First-principles data

| Crystal | Symmetry | Method | Remark | Result |
|---|---|---|---|---|
| CISb | Pmmn | PET-OMat-S+D3(BJ) (machine-learned potential) | doubtful: it relaxed to a cell whose proportions differ from the given one's by over 8% | unit-cell volume (6 atoms) 198.9 Å³ |
| MgY3N | Pm-3m | DFT (LDA) | - | unit-cell volume (5 atoms) 108.8 Å³; volume per atom 21.76 Å³ |
| SiP | R3m | PBEsol+D3(BJ) | doubtful: it relaxed to a cell whose proportions differ from the given one's by over 8% | unit-cell volume (hexagonal axes, Z = 6) 223.0 Å³; volume per atom 18.58 Å³ |
| La2MgSiO6 | R-3 | r²SCANh | - | unit-cell volume (hexagonal axes) 329.7 Å³; number of formula units Z 3 |